First-principles data

V2ZnGaN (P3m1) by r²SCAN -> cell volume V 61.65 Å³, number of formula units Z 1, volume per atom 12.33 Å³
TiMnCoSn (F-43m) by HSE06 -> cell volume V 216.0 Å³, number of atoms in the cell 16, volume per atom 13.50 Å³
NaAsSe2 (R-3m) by PET-OMat-S (machine-learned potential) -> cell volume V (hexagonal axes) 284.4 Å³, number of atoms in the cell 12
InBiGaAlSb4 (I-4) by PBEsol -> cell volume V 536.7 Å³, number of atoms in the cell 16, volume per atom 33.54 Å³
NaIn2ClBr2 (I4/mmm) by r²SCAN -> cell volume V 395.7 Å³, number of atoms in the cell 12
Ir (P63/mmc) by GFN1-xTB (tight binding) -> cell volume V (4 atoms) 61.24 Å³
Fe3Pt4Ni5 (Amm2) by PET-OMat-S (machine-learned potential) -> cell volume V (24 atoms) 308.6 Å³, volume per atom 12.86 Å³
InGaN2 (Cm) by PBE -> cell volume V 221.3 Å³, number of atoms in the cell 16